First-principles data

Zr4N4TeSe in C2/m | PET-OMAD-S (machine-learned potential) | cell volume 626.6 Å³ | number of formula units Z 4
C7H7NO2S4 in P21/c | rVV10 | cell volume (84 atoms) 1006 Å³ | volume per atom 11.98 Å³
CaTa2Ni4 in I4/mmm | r2SCAN | cell volume 212.9 Å³ | number of atoms in the cell 14
Zr2Pd5Pt in Pbam | r2SCAN | cell volume 256.5 Å³ | number of atoms in the cell 16
Fr2TcF6 in Fm-3m | r2SCAN | cell volume 798.8 Å³ | number of formula units Z 4
KInS2 in C2 | PET-MAD-S 1.6 (machine-learned potential) | cell volume 555.3 Å³ | number of formula units Z 4 | volume per atom 34.71 Å³
Ca4Fe in Pm-3m | PET-OMat-S (machine-learned potential) | cell volume (5 atoms) 178.4 Å³
Sr4Sb2S in I4/mmm | AM05 | cell volume 504.1 Å³ | number of formula units Z 2
FeCoNi2 in P4/mmm | r2SCAN | cell volume 43.48 Å³ | number of atoms in the cell 4 | volume per atom 10.87 Å³
pyrolusite (manganese(IV) oxide) | PBEsol | cell volume 54.04 Å³ | number of atoms in the cell 6
ZnGaAlO4 in I-4 | MACE-MPA-0 (machine-learned potential) | cell volume (14 atoms) 181.2 Å³
Pd2ZrSn in Fm-3m | HSE06 | cell volume (16 atoms) 285.3 Å³ | volume per atom 17.83 Å³
ThSi2-type yttrium disilicide in I41/amd | r2SCAN+rVV10 | cell volume 228.6 Å³ | number of formula units Z 4
WSeTe in P63mc | rVV10 | cell volume (6 atoms) 143.0 Å³
Hf3Te in Pm-3n | r2SCAN | cell volume (Z = 2) 170.1 Å³
Sc2C in R-3m | r2SCAN+D4 | cell volume (hexagonal axes, 9 atoms) 158.0 Å³
AlB2-type molybdenum diboride | PET-MAD-S 1.6 (machine-learned potential) | cell volume (Z = 1) 26.27 Å³
RuPt4NiGe4 in Amm2 | PET-OMat-S (machine-learned potential) | cell volume (20 atoms) 316.0 Å³ | volume per atom 15.80 Å³
Ca4Zr3PbO12 in Im-3m | r2SCAN | cell volume 563.1 Å³ | number of atoms in the cell 40
HfIr5In4 in P4/mmm | OFR2 | cell volume (10 atoms) 167.1 Å³ | volume per atom 16.71 Å³
FeIr3 in Cmmm | r2SCAN | cell volume 110.6 Å³ | number of atoms in the cell 8
Sc6N5 in C2/m | OFR2 | cell volume 273.6 Å³ | number of formula units Z 2
CrNi5 in Cmmm | MACE-MPA-0 (machine-learned potential) | cell volume (12 atoms) 132.7 Å³ | volume per atom 11.06 Å³
Ga6P2As3Sb in Cm | PET-MAD-S 1.6 (machine-learned potential) | cell volume (Z = 2) 548.4 Å³